Calculated properties

Calculations on GaMg3 (Cmcm) with r2SCAN yield a unit cell volume of 326.0 Å³ and a number of atoms in the cell of 16. With PBEsol, we obtain for Zn2PBr (I-42d) a cell volume (Z = 4) of 365.8 Å³. Calculations on HgMn2Mg3S6 (P3m1) with PBEsol (remark: not the ground state) yield a volume of the unit cell (12 atoms) of 270.2 Å³ and a volume per atom of 22.51 Å³. With MS2, we obtain for PtNiCoTa (F-43m) a volume of the unit cell of 208.1 Å³ and a number of formula units Z of 4. With r²SCAN+rVV10, we obtain for Heusler Ru2TiSn (Fm-3m) a unit-cell volume (16 atoms) of 242.2 Å³ and a volume per atom of 15.14 Å³. Calculations on InZnAu2Ba (F222) with PET-MAD-S 1.6 (machine-learned potential) yield a volume of the conventional unit cell of 492.6 Å³ and a number of atoms in the cell of 20. Calculations on Ga2Sr3Ba3N6 (P-6) with r2SCAN yield a unit cell volume of 296.7 Å³ and a number of atoms in the cell of 14. With PBE, we obtain for AlIn2N3 (Cmc21) a cell volume V (Z = 4) of 334.4 Å³.